Computed values

formula & space group & functional & states at the Fermi level [per eV per atom] \\
\hline
ZnCo2Sc6 & Immm, No. 71 & DFT (r2SCAN) & 1.05 \\
Ga3RuLa & Pm-3m, No. 221 & DFT (r2SCAN) & 0.25 \\
Al3Au4CuLa2 & P-4m2, No. 115 & DFT (r2SCAN) & 0.48 \\
CuZnIn2 & Amm2 & DFT (r2SCAN) & 0.29 \\
La4KTe5 & Immm, No. 71 & r2SCAN+rVV10 & 0.45 \\
YbPtO3 & Cmcm & DFT (r2SCAN) & 1.10 \\
In7Pd2Sc & I4/mmm, No. 139 & DFT (r2SCAN) & 0.30 \\
AgSc5 & P4/mmm, No. 123 & DFT (r2SCAN) & 0.87 \\
AuCu2Pd & I4/mmm, No. 139 & DFT (r2SCAN) & 0.25 \\
VAg3KSe4 & P-43m, No. 215 & r2SCAN+rVV10 & 0.19 \\
PtMg2Ca8 & C2/m, No. 12 & DFT (r2SCAN) & 1.01 \\
Sr7Al3N2 & Cmmm & DFT (r2SCAN) & 0.49 \\